Task: estimate the HSE06 hybrid DFT result for Cd3 S1 Se3 Zn1 (Amm2).
Answer: unit-cell volume 425.4 Å³, number of formula units Z 2 and volume per atom 26.59 Å³

Task: estimate the r2SCAN meta-GGA result for La3 Nb1 O7 (Cmcm).
Answer: conventional cell volume 658.7 Å³ and number of atoms in the cell 44

Task: estimate the r2SCAN meta-GGA result for O6 Rb6 Te1 (R-3).
Answer: cell volume (hexagonal axes) 801.8 Å³ and number of atoms in the cell 39

Task: estimate the r2SCAN meta-GGA result for Cs4 Li4 S1 Te3 (I4mm).
Answer: unit-cell volume 802.3 Å³ and number of atoms in the cell 24

Q: What does DFT-LDA give for C2 Ca1 K2 O6 (R-3m)?
A: The unit cell volume (hexagonal axes, Z = 3) is 421.4 Å³.

Task: estimate the r2SCAN meta-GGA result for TiTa2Sb (P4/nmm).
Answer: cell volume V 163.0 Å³ and number of atoms in the cell 8

Task: estimate the r2SCAN meta-GGA result for HfTi2O3 (P-62m).
Answer: unit cell volume 65.46 Å³ and number of atoms in the cell 6

Q: What does r2SCAN meta-GGA give for Hg1 S1 Te3 Zn3 (R3m)?
A: The conventional cell volume (hexagonal axes, 24 atoms) is 668.3 Å³.

Task: estimate the MACE-MPA-0 (machine-learned potential) result for O6 Sr2 Ta1 Ti1 (P4/mmm).
Answer: unit-cell volume (10 atoms) 129.4 Å³ and volume per atom 12.94 Å³

Q: What does r²SCAN+rVV10+SOC give for SnPtS2Te2 (P2/m)?
A: The cell volume V is 155.4 Å³ and the number of atoms in the cell is 6.

Q: What does HSE06 hybrid DFT give for Be2 Hg1 S4 Zn1 (P-42m)?
A: The unit-cell volume is 145.7 Å³, the number of formula units Z is 1 and the volume per atom is 18.21 Å³.

Task: estimate the r²SCAN+rVV10 result for Cd2 O6 Sn3 Zn1 (P4mm).
Answer: volume of the conventional unit cell 185.3 Å³ and number of atoms in the cell 12